{"formula": "zirconium diphosphide (ZrP₂)", "sg": "No. 140", "xc": "DFT-r2SCAN", "Re εr at 633 nm wavelength": 15, "ε″(633 nm)": 9.5}
{"formula": "BaIrSn", "sg": "C2/m", "xc": "DFT-r2SCAN", "Re εr at 633 nm wavelength": 3.8, "ε″(633 nm)": 13}
{"formula": "europium(III) oxyiodide (EuOI)", "sg": "No. 129", "xc": "r²SCAN+rVV10", "Re εr at 633 nm wavelength": 3.6, "ε″(633 nm)": 0.36}
{"formula": "Zr3NiIr2Ga2Al", "sg": "Amm2", "xc": "DFT-r2SCAN", "Re εr at 633 nm wavelength": 6.8, "ε″(633 nm)": 24}
{"formula": "Pt₁₂Ga₃Sb", "sg": "No. 123", "xc": "DFT-r2SCAN", "Re εr at 633 nm wavelength": 11, "ε″(633 nm)": 41}
{"formula": "AgCo₂Te₄", "sg": "No. 227", "xc": "DFT-r2SCAN", "Re εr at 633 nm wavelength": 1.1, "ε″(633 nm)": 14}
{"formula": "Sr₃Rh₈B₆", "sg": "No. 69", "xc": "DFT-r2SCAN", "Re εr at 633 nm wavelength": 2.2, "ε″(633 nm)": 17}
{"formula": "SrCa₂Zn₃", "sg": "No. 123", "xc": "DFT-r2SCAN", "Re εr at 633 nm wavelength": -5.5, "ε″(633 nm)": 12}
{"formula": "MgPt₂In₃", "sg": "No. 26", "xc": "DFT-r2SCAN", "Re εr at 633 nm wavelength": -7.4, "ε″(633 nm)": 20}
{"formula": "filled skutterudite YOs₄P₁₂", "xc": "DFT-r2SCAN", "Re εr at 633 nm wavelength": 18, "ε″(633 nm)": 15}
{"formula": "La₃RuIn", "sg": "No. 194", "xc": "DFT-r2SCAN", "Re εr at 633 nm wavelength": -3.7, "ε″(633 nm)": 17}
{"formula": "Sr3Ca2Ag4", "sg": "C2/m", "xc": "DFT-r2SCAN", "Re εr at 633 nm wavelength": -8.7, "ε″(633 nm)": 7.3}